First-principles data

Formula; Space group; Method; Remark; Magnetic moment [μB/formula unit]
Co1 Ir3; #47; r2SCAN; -; 0.00
Hf1 P2 Sr1; #166; HSE06; -; 0.00
La7InAl7VO24; P1; r2SCANh; the magnetic order is undecided; 2.0
Pu2AsI2; P-3m1; r2SCAN+rVV10; -; 11.0
Ba1 Mo3 O10; #14; r2SCAN+U; -; 0.00
F11 Pb3 Ta1; #69; r2SCAN+rVV10; -; 0.00
Al1 Fe1 O4 V1; #74; r2SCAN+rVV10; -; 2.00
Al2 Si1 Ti1; #139; r2SCAN; -; 0.00
Cd1 Cr1 F6; #148; LDA+U; -; 2.0
Nb6 Ni6 Ta1; #166; r2SCAN; -; 1.42
inverse Heusler Fe2CoGa; -; r2SCAN; -; 6.42
BaBi7Te2; R-3m; r2SCAN+rVV10; -; 0.00
Ba1 Cr2 O8 Si2; #164; PBE+U; -; 0.00
C3 Cr1 Si1 Ta1; #156; HISS; another spin order may be lower; 2.99
Cr1 Na3 O8 V3; #12; r2SCAN; another spin order may be lower; 1.84
N1 Ti2; #62; r2SCAN; -; 0.00
O5 Si2 Ti1; #71; r2SCAN+U; -; 0.00
Rb2 S3; #36; r2SCAN+rVV10; -; 0.00
Co1 Pd1 Pt2; #123; r2SCAN-L; -; 2.95
As1 H1 Sr1; #160; r2SCAN; -; 0.00
In1 O4 Os1; #109; r2SCAN; -; 0.00
Fe1 Ga1 In1 O4; #10; r2SCAN+U; -; 0.00
La1 O1 S2 Ti1; #62; r2SCAN+rVV10; -; 0.00
Li4Cr3MnO8; P-1; PBE+U; another spin order may be lower; 1.01
Cu1 Ga1 S4 Zn2; #31; r2SCAN; -; 0.00
LaBiOSe2; P4/nmm; vdW-DF-cx; -; 0.00
Br2 C1 La2; #164; rev-vdW-DF2; -; 0.00
Na1 O6 Si2 Ti1; #15; r2SCAN; the magnetic order is undecided; 1.0
Cr1 Os1 Ru1; #40; r2SCAN; -; 0.00
Al1 Fe1 Ge1; #107; HSE06; other calculations of this phase find no net moment; 1.00
Bi6 S12 Sb1 Y1; #11; r2SCAN+rVV10; -; 0.00
hexagonal Sc3In; P63/mmc; vdW-DF2; -; 1.29